Crystal & Symmetry & Method & Remark & Result \\
\hline
LiMg$_{2}$Tl intermetallic & Fm$\bar{3}$m, #225 & HSE06 with spin–orbit coupling & - & Seebeck coefficient α at 300 K without doping -7 uV/K; Seebeck coefficient α at 600 K without doping -12 uV/K; Seebeck coefficient α at 900 K without doping -16 uV/K \\
ordered CdGe$_{0.5}$Si$_{0.5}$As$_{2}$ & I$\bar{4}$, #82 & r²SCAN with spin–orbit coupling & The undoped crystal's own electrons and holes change the coefficient by 10 μV/K or more up to 10¹⁸ per cm³ at 900 K, and the second set's often at heavier doping and lower temperature too. Those values hang on the gap, and on giving electrons and holes the same relaxation time. r2SCAN usually makes a gap too narrow. HSE06 gives these bands a gap of 1.01 eV & Seebeck coefficient α at 600 K without doping -364 uV/K; Seebeck coefficient α at 900 K without doping -250 uV/K \\